C15 TaV<sub>2</sub> (No. 227) | r²SCAN | energy above competing phases: 15 meV/atom | states at Fermi level: 1.72 per eV per atom